First-principles data

Compound & Space group & lab value & Theory & Result \\
\hline
chalcopyrite AgInTe2 & - & linear thermal expansion coefficient = 4.3 10⁻⁶/K (chalcopyrite, polycrystal) & PET-OMAD-S (machine-learned potential) & lowest optical-branch frequency at the BZ center (negative for an imaginary mode) 32.53 cm⁻¹; average linear thermal expansion coefficient at 300 K 11.06 ppm/°C; thermodynamic Grüneisen parameter γth at 300 K 1.088; constant-pressure heat capacity at 300 K 98.32 J/(mol K); entropy at 298.15 K 188.36 J/(mol K) \\
AsGa3P2 & P3m1, #156 & - & PET-OMAD-S (machine-learned potential) & lowest optical-branch frequency at the BZ center (negative for an imaginary mode) 59.47 cm⁻¹; average linear thermal expansion coefficient at 300 K 5.018 ppm/°C; CTE perpendicular to c at 300 K 6.263 ppm/°C; linear thermal expansion coefficient parallel to the c axis at 300 K 2.529 ppm/°C; thermodynamic Grüneisen parameter γth at 300 K 0.621; constant-pressure heat capacity at 300 K 135.00 J/(mol K) \\
Sn & P63/mmc & Sn (I41/amd): linear thermal expansion coefficient = 23 10⁻⁶/K (solder), Grüneisen parameter = 2.11 (293 K), heat capacity = 26.99 J/(mol K) (298 K); Sn (β (white), I41/amd): standard entropy = 51.55 J/(mol K) (298.15 K) & PET-OMAD-S (machine-learned potential) & lowest optical-branch frequency at the BZ center (negative for an imaginary mode) 25.68 cm⁻¹; average linear thermal expansion coefficient at 300 K 5.294 ppm/°C; thermodynamic Grüneisen parameter γth at 300 K 0.568; constant-pressure heat capacity at 300 K 24.24 J/(mol K); entropy at 298.15 K 44.95 J/(mol K) \\